| compound | symmetry | system | functional | remark | result |
|---|---|---|---|---|---|
| C10H28N32O8 | P-1 | - | r²SCAN+rVV10 | - | mean Bader basin volume (C) 5.5 Å³; mean Bader basin volume (H) 2.5 Å³; mean Bader basin volume (O) 16.9 Å³; mean Bader basin volume (N) 12.6 Å³ |
| Cs2CuCrS4 | C2/c | - | r²SCAN+rVV10 | - | energy above hull 7 meV/atom; cohesive energy 3.74 eV/atom; density 3.83 g/cm³ |
| PtSn(10-10) [P6_3/mmc] on TiSe2(0001) [P-3m1] | - | - | r²SCAN+rVV10 | - | work of separation 0.65 J/m²; shortest distance across 2.71 Å; contact potential -0.98 eV |
| amorphous Fe80B12Si8 | - | - | r2SCAN | a learned potential made the glass | harmonic heat capacity (500 K) 0.491 J/(g K); harmonic heat capacity (600 K) 0.498 J/(g K) |
| B2 CoAl | Pm-3m | - | r2SCAN | - | mean linear thermal expansion (1000 K) 11.1 ppm/K; mean linear thermal expansion (1300 K) 11.2 ppm/K |
| Ni5MnGe | P4/mmm | - | r2SCAN | - | electrons per atom (filled shells, Ge 4p) 3.2; band centre from the Fermi level (filled shells, Ge 4p) -4.10 eV |
| Sn2BF7 | Pnma | - | r²SCAN+rVV10 | - | calculated least direct gap with spin-orbit coupling 4.67 eV |
| ordered Rb0.5K0.5Te | P-62m | - | r²SCAN+rVV10 | - | quadrupole coupling size (K) 0.041 MHz; highest NQR line (K) 0.022 MHz |
| NH4Fe(HPO3)2 | P63mc | - | HSE06 | - | calculated least direct gap 3.75 eV |
| Sn2InBi3Se8 | C2/m | lithium substituting for tin (Li_Sn), in the growth environment that most promotes this defect | r²SCAN+rVV10 with HSE06 band edges | - | formation energy with Fermi level at valence band top (charge +1) 0.94 eV; formation energy with Fermi level at valence band top (charge -1) 1.28 eV |
| ordered Cd0.5Zn0.5Se2C2N2 | I-4 | - | HSE06 | - | calculated least direct gap 4.44 eV; calculated band gap with spin-orbit coupling 4.17 eV |
| C9H13N5O6 | P-1 | - | r²SCAN+rVV10 | - | energy above hull 307 meV/atom; cohesive energy 4.60 eV/atom; density 1.68 g/cm³ |
| CrSrBa2N4 | Pmmn | - | r2SCAN | - | hole mass (along b) 0.60 m_e; hole mass (along c) 4.6 m_e; hole mass (along a) 6.7 m_e |
| NbGa3Ra3Si2O14 | P321 | - | r2SCAN | - | volume 14.8 Å³ per atom |
| amorphous Al0.32Si0.25Ti0.23Hf0.2O1.84 | - | - | r²SCAN+rVV10 | a learned potential made the glass | density 4.389 g/cm³; Young's modulus 110.632 GPa; mean coordination of the cations 4.882; mean bond length 1.871 Å; formation energy -3.244 eV/atom |
| I4/mmm Ca2ZnN2(001) on F-43m InP(100), fit 2 | - | - | r²SCAN+rVV10 with HSE06 band edges | - | valence offset (film less substrate) -0.299 eV; conduction offset (film less substrate) -0.0821 eV |
| Cu2PS4 | I-42m | under biaxial strain of +2.4% in the (001) plane | r2SCAN | without LO-TO splitting | highest zone-center phonon 524 cm⁻¹ |
| Mo2NiAl5 | P4/mmm | neutral Ni vacancy, 32-atom cell | HSE12 | - | density of states within about 0.4 eV of the Fermi level 0.109 states/eV per atom; spin polarisation near the Fermi level 9.53 %; net spin moment of the cell 2.05 μB; largest spin moment on one atom 0.924 μB |
| CuAu-ordered Ga0.5Al0.5As | P-4m2 | As 3d5/2 XPS peak | HSE06 | - | binding energy from the valence band top 39.77 eV |
| MnSb2O6Te | C2/c | - | r²SCAN+U | - | quadrupole coupling size (Sb) 464 MHz; highest NQR line (Sb) 139 MHz; field gradient Vzz (Te) -54.2 ×10²¹ V/m²; field gradient's asymmetry (Te) 0.65 |
| Ta3TiC4 | I4/mmm | (100) surface, 4.4 Å film | PBEsol | - | surface energy 2.05 J/m² |
| β-cobalt sulfate | - | - | r²SCAN+U | - | mean phonon frequency (Co) 190 cm-1; mean phonon frequency (S) 691 cm-1; mean phonon frequency (O) 525 cm-1 |
| Ta3MnO6 | C2/m | neutral oxygen vacancy (V_O) | r2SCAN | - | change of the net moment by a vacancy 0.12 μB |
| Sc3ZrNi2 | Pmc21 | - | r2SCAN | - | calculated band gap 0.00 eV |
| Ba3As2S7 | C2/c | - | r²SCAN+rVV10 | - | electrons per atom (filled shells, Ba 5p) 6.0; band centre from the valence band top (filled shells, Ba 5p) -11.87 eV; electrons per atom (filled shells, As 4s) 1.8; band centre from the valence band top (filled shells, As 4s) -10.07 eV; electrons per atom (filled shells, As 4p) 2.8; electrons per atom (filled shells, S 3p) 4.8 |
| AlAuHf4C2 | P-6m2 | - | r2SCAN | - | plasma frequency 4.07 eV; rms Fermi velocity 4.14 ×10⁵ m/s; resistivity times mean free path 13.6 ×10⁻¹⁶ Ω m²; lowest plasma frequency 2.55 eV; highest plasma frequency 4.65 eV; resistivity times mean free path along best axis 10.6 ×10⁻¹⁶ Ω m² |
| C6H2K2N2O4 | Pnma | - | r²SCAN+rVV10 | - | density 2.16 g/cm³ |
| VHgAgO4 | C2 | - | r2SCAN | - | density 7.08 g/cm³ |
| AlAgTeSe | Cc | (110) slab, Se termination above Al, from the bulk band edges | r²SCAN+rVV10 | - | surface electron affinity 4.02 eV |
| TiAl(101) on GeO2(110) (rutile structure) | - | - | r²SCAN+rVV10 | this method failed its lab check | work of separation 2.20 J/m²; work of adhesion (at most twice the metal's surface energy) 2.20 J/m²; contact angle 86 degrees |
| monoclinic Mn7PrO12 | - | - | r²SCAN+U | - | mean Bader basin volume (Pr) 15.4 Å³; mean Bader basin volume (Mn) 8.2 Å³; mean Bader basin volume (O) 11.4 Å³ |
| Zn9Pd2Ca3 | Immm | - | r2SCAN | - | absorption of a small sphere in water (400 to 700 nm) 25 μm²/μm³; absorption of a small sphere in water (700 to 1350 nm) 3.4 μm²/μm³ |